compound & symmetry & system & method & harmonic heat capacity at 298 K by r2SCAN [J/(mol K)] & experimental value \\
\hline
La2Lu3Pd2Ag2 & I4/mmm & element: La & r2SCAN, harmonic, at constant volume & 221.4 & - \\
SmCoGe2 & Cmcm & - & r2SCAN, harmonic, at constant volume & 94.0 & - \\
half-Heusler PdYSb & - & - & r2SCAN+rVV10, harmonic, at constant volume & 72.0 & - \\
hexagonal Pt4NiLa & P-6m2, No. 187 & - & r2SCAN, harmonic, at constant volume & 144.6 & - \\
hexagonal Ir2Cs3Br9 & P6_3/mmc, No. 194 & element: Cs & r2SCAN, harmonic, at constant volume & 339 & - \\
tetragonal Co2YSi2 & I4/mmm, No. 139 & element: Y & r2SCAN+rVV10, harmonic, at constant volume & 107.0 & - \\
cubic Cu3Y3Sb4 & I-43d, No. 220 & element: Sb & r2SCAN, harmonic, at constant volume & 240 & - \\
tetragonal CuZr2 & I4/mmm, No. 139 & - & r2SCAN, harmonic, at constant volume & 72.0 & - \\
hexagonal AuBaSb & P6_3/mmc, No. 194 & - & r2SCAN+rVV10, harmonic, at constant volume & 73.5 & - \\
tetragonal BeIr2LuB & I4mm, No. 107 & element: Ir & r2SCAN, harmonic, at constant volume & 104.0 & - \\
B2 RhY & Pm-3m, No. 221 & at: M & r2SCAN, harmonic, at constant volume & 48.2 & - \\
orthorhombic tellurium dioxide (TeO2) & P2_12_12_1, No. 19 & - & r2SCAN+rVV10, harmonic, at constant volume & 58.2 & TeO2 (P41212): heat capacity = 63.9 J/(mol K) (298 K) \\
tetragonal In4Au3La & P4/mmm, No. 123 & element: La & r2SCAN, harmonic, at constant volume & 195.2 & - \\